Calculated properties

Within DFT (r2SCAN), Pd13S2 (P-1) (remark: metallic, and in good metals electrons carry most of the heat) is found to have a bulk over shear modulus of 6.53, a longitudinal sound speed of 4.14 km/s, a transverse sound speed of 1.48 km/s, a mean sound speed of 1.68 km/s, a Debye temperature of 201 K and a minimum lattice thermal conductivity of 0.64 W/(m K).

Within DFT (r2SCAN), HfNiIr2 (P4/mmm) (remark: metallic, and in good metals electrons carry most of the heat) is found to have a bulk over shear modulus of 1.89, a longitudinal sound speed of 5.02 km/s, a transverse sound speed of 2.80 km/s, a mean sound speed of 3.12 km/s, a Debye temperature of 380 K and a minimum lattice thermal conductivity of 0.99 W/(m K).

Within DFT (r2SCAN), FeNi2Rh5 (I4/mmm) (remark: metallic, and in good metals electrons carry most of the heat) is found to have a bulk over shear modulus of 2.09, a longitudinal sound speed of 5.93 km/s, a transverse sound speed of 3.21 km/s, a mean sound speed of 3.58 km/s, a Debye temperature of 454 K and a minimum lattice thermal conductivity of 1.2 W/(m K).

Sr2PdO4 (Pbam) was studied in DFT (r2SCAN), where its bulk over shear modulus equals 2.05, its longitudinal sound speed equals 5.47 km/s, its transverse sound speed equals 2.97 km/s, its mean sound speed equals 3.32 km/s, its Debye temperature equals 408 K and its minimum lattice thermal conductivity equals 1.1 W/(m K).